DFT results

| Formula | Space group | Case | Functional | Remark | Average B–N bond length [angstrom] | Average Al–N bond length [angstrom] |
|---|---|---|---|---|---|---|
| B0.625Al0.375N | P63/mmc | statistically disordered mixed crystal | r²SCAN+rVV10 | The cell didn't keep the structure that is given, since its atoms lie 0.38 Å (rms) from their sites, so its values are those of a distorted form | 1.48 | 1.81 |